{"formula": "Al2AgNi3Hf2", "sg": "P3m1", "xc": "DFT-r2SCAN", "E_hull [meV/atom]": 81, "cohesive energy (E_coh) [eV per atom]": 5.09, "density of states at the Fermi level [per eV per atom]": 0.26, "unrenormalized Sommerfeld coefficient γ0 [mJ/(mol K²)]": 4.88, "density [g/cc]": 9.49, "formation enthalpy with spin-orbit coupling [eV per atom]": -0.501}
{"formula": "Ni8FeY3", "sg": "R-3m", "xc": "DFT-r2SCAN", "E_hull [meV/atom]": 48, "cohesive energy (E_coh) [eV per atom]": 4.80, "density of states at the Fermi level [per eV per atom]": 0.87, "unrenormalized Sommerfeld coefficient γ0 [mJ/(mol K²)]": 24.6, "density [g/cc]": 7.63}
{"formula": "In2Sc3Te6", "sg": "C2/m", "xc": "r2SCAN+rVV10", "E_hull [meV/atom]": 42, "cohesive energy (E_coh) [eV per atom]": 4.06, "density of states at the Fermi level [per eV per atom]": 0.29, "unrenormalized Sommerfeld coefficient γ0 [mJ/(mol K²)]": 7.7, "density [g/cc]": 5.54, "formation enthalpy with spin-orbit coupling [eV per atom]": -1.054}
{"formula": "Sc3Zr3FeSb2", "sg": "P-62m", "xc": "DFT-r2SCAN", "E_hull [meV/atom]": 73, "cohesive energy (E_coh) [eV per atom]": 4.86, "density of states at the Fermi level [per eV per atom]": 0.51, "unrenormalized Sommerfeld coefficient γ0 [mJ/(mol K²)]": 10.80, "density [g/cc]": 6.08, "formation enthalpy with spin-orbit coupling [eV per atom]": -0.541}
{"formula": "Fe9Ta2Y", "sg": "R-3m", "xc": "DFT-r2SCAN", "E_hull [meV/atom]": 7, "cohesive energy (E_coh) [eV per atom]": 5.21, "density of states at the Fermi level [per eV per atom]": 0.49, "unrenormalized Sommerfeld coefficient γ0 [mJ/(mol K²)]": 13.9, "density [g/cc]": 9.52, "formation enthalpy with spin-orbit coupling [eV per atom]": -0.044}
{"formula": "Pd2Rh5Sc3P2", "sg": "I4/mmm", "xc": "DFT-r2SCAN", "E_hull [meV/atom]": 41, "cohesive energy (E_coh) [eV per atom]": 5.51, "density of states at the Fermi level [per eV per atom]": 0.52, "unrenormalized Sommerfeld coefficient γ0 [mJ/(mol K²)]": 14.9, "density [g/cc]": 8.19}
{"formula": "Ce2Si7", "sg": "Cmmm", "xc": "DFT-r2SCAN", "E_hull [meV/atom]": 150, "cohesive energy (E_coh) [eV per atom]": 4.81, "density of states at the Fermi level [per eV per atom]": 0.76, "unrenormalized Sommerfeld coefficient γ0 [mJ/(mol K²)]": 16.11, "density [g/cc]": 5.10}
{"formula": "Mn3Pd2Pt3", "sg": "Cmmm", "xc": "DFT-r2SCAN", "E_hull [meV/atom]": 15, "cohesive energy (E_coh) [eV per atom]": 4.94, "density of states at the Fermi level [per eV per atom]": 0.48, "unrenormalized Sommerfeld coefficient γ0 [mJ/(mol K²)]": 9.12, "density [g/cc]": 13.49, "formation enthalpy with spin-orbit coupling [eV per atom]": -0.558}
{"formula": "GaRuCoY2", "sg": "Imm2", "xc": "DFT-r2SCAN", "E_hull [meV/atom]": 50, "cohesive energy (E_coh) [eV per atom]": 4.83, "density of states at the Fermi level [per eV per atom]": 0.64, "unrenormalized Sommerfeld coefficient γ0 [mJ/(mol K²)]": 7.55, "density [g/cc]": 6.95}
{"formula": "Ti9ScN9", "sg": "P-1", "xc": "DFT-r2SCAN", "E_hull [meV/atom]": 18, "cohesive energy (E_coh) [eV per atom]": 6.60, "density of states at the Fermi level [per eV per atom]": 0.40, "unrenormalized Sommerfeld coefficient γ0 [mJ/(mol K²)]": 17.7, "density [g/cc]": 5.19}
{"formula": "Ag5Sn2", "sg": "C2/c", "xc": "DFT-r2SCAN", "E_hull [meV/atom]": 62, "cohesive energy (E_coh) [eV per atom]": 2.92, "density of states at the Fermi level [per eV per atom]": 0.28, "unrenormalized Sommerfeld coefficient γ0 [mJ/(mol K²)]": 4.69, "density [g/cc]": 9.52, "formation enthalpy with spin-orbit coupling [eV per atom]": 0.065}
{"formula": "MnAu4In", "sg": "P4/mmm", "xc": "DFT-r2SCAN", "E_hull [meV/atom]": 38, "cohesive energy (E_coh) [eV per atom]": 3.43, "density of states at the Fermi level [per eV per atom]": 0.29, "unrenormalized Sommerfeld coefficient γ0 [mJ/(mol K²)]": 4.14, "density [g/cc]": 14.7, "formation enthalpy with spin-orbit coupling [eV per atom]": -0.217}